With PET-OMat-S (machine-learned potential), we obtain for B$_{8}$CaMgNb$_{2}$ in Immm, orthorhombic a volume of the conventional unit cell (24 atoms) of 241.6 Å³ and a volume per atom of 10.07 Å³.

With AM05, we obtain for Al$_{2}$CoIr$_{2}$ReTi$_{2}$ in P$\bar{4}$m2, tetragonal a volume of the conventional unit cell of 108.6 Å³ and a number of atoms in the cell of 8.

Calculations on Ir4Al3Sn3 in P2/m with DFT-HSE06 yield a volume of the conventional unit cell (10 atoms) of 173.7 Å³ and a volume per atom of 17.37 Å³.

Calculations on Au$_{2}$CuInPd in P3m1, trigonal with BEEF-vdW (remark: doubtful: this method may have relaxed the cell to another structure than the given one) yield a volume of the conventional unit cell of 96.47 Å³ and a number of atoms in the cell of 5.

With r2SCAN+D3(BJ)-ATM, we obtain for In$_{4}$ScTa$_{2}$ in I4/mmm, tetragonal a volume of the conventional unit cell (14 atoms) of 292.3 Å³.

Calculations on B$_{2}$Cl$_{3}$I$_{3}$ in Pm, monoclinic with optB86b-vdW yield a volume of the conventional unit cell of 261.8 Å³ and a number of formula units Z of 1.

With DFT-PBEsol, we obtain for Al$_{3}$Ga$_{2}$N$_{6}$Na$_{3}$ in P$\bar{6}$, hexagonal a volume of the conventional unit cell (Z = 1) of 170.5 Å³.

Calculations on Br$_{6}$SnTh in P$\bar{6}$, hexagonal with r2SCAN+rVV10 yield a volume of the conventional unit cell (8 atoms) of 241.5 Å³.

Calculations on Ca$_{5}$Ge$_{6}$Pd$_{6}$ in Im$\bar{3}$m, cubic with DFT-r2SCAN yield a volume of the conventional unit cell of 675.6 Å³, a number of formula units Z of 2 and a volume per atom of 19.87 Å³.

Calculations on B$_{2}$S$_{2}$Se in P$\bar{4}$m2, tetragonal with r2SCAN+rVV10 yield a volume of the conventional unit cell of 86.75 Å³, a number of atoms in the cell of 5 and a volume per atom of 17.35 Å³.

With DFT-PBEsol, we obtain for AsGaInP in P3m1, trigonal a volume of the conventional unit cell (12 atoms) of 288.3 Å³.

With PET-OMAD-S+D3(BJ) (machine-learned potential), we obtain for HfPtSe4 in P2/m a volume of the conventional unit cell (6 atoms) of 124.2 Å³.